{"formula": "Nb2Pd9Te", "sg": "P4/mmm", "xc": "DFT-r2SCAN", "unit cell volume [Å³]": 191.5, "number of formula units Z": 1, "volume per atom [Å³]": 15.96}
{"formula": "BaO", "sg": "Cmcm", "xc": "DFT-r2SCAN", "unit cell volume [Å³]": 704.3, "number of formula units Z": 16, "volume per atom [Å³]": 22.01}
{"formula": "GeSb2Te4", "sg": "R-3m", "xc": "DFT-PBEsol", "unit cell volume (hexagonal axes, 21 atoms) [Å³]": 605.7}
{"formula": "InYAl", "sg": "P6_3/mmc", "xc": "OFR2", "conventional cell volume [Å³]": 134.7, "number of formula units Z": 2}
{"formula": "Nb3Co3Pt2", "sg": "Pmm2", "xc": "MACE-MPA-0 (machine-learned potential)", "cell volume V (8 atoms) [Å³]": 120.1}
{"formula": "InGaAlPAs2", "sg": "Pm", "xc": "DFT-PBEsol", "cell volume V [Å³]": 283.3, "number of atoms in the cell": 12}
{"formula": "ScGa3N4", "sg": "Cmc2_1", "xc": "DFT-HSE06", "unit-cell volume [Å³]": 386.6, "number of formula units Z": 4, "volume per atom [Å³]": 12.08}
{"formula": "NaY2FeO4", "sg": "P-3m1", "xc": "r2SCAN+U", "volume of the conventional unit cell (Z = 1) [Å³]": 117.6}
{"formula": "In2TaO5", "sg": "Cc", "xc": "DFT-r2SCAN", "unit-cell volume (64 atoms) [Å³]": 881.9, "volume per atom [Å³]": 13.78}
{"formula": "Sn2LaTaO6", "sg": "R-3", "xc": "DFT-HSE06", "cell volume V (hexagonal axes) [Å³]": 462.5, "number of atoms in the cell": 30}
{"formula": "NiGe", "sg": "R-3m", "xc": "SevenNet-0 (machine-learned potential)", "conventional cell volume (hexagonal axes) [Å³]": 81.87, "number of formula units Z": 3, "volume per atom [Å³]": 13.65}
{"formula": "ReNiB2", "sg": "Amm2", "xc": "MACE-MPA-0 (machine-learned potential)", "remark": "doubtful: it relaxed to a cell whose proportions differ from the given one's by over 8%", "cell volume [Å³]": 71.70, "number of atoms in the cell": 8}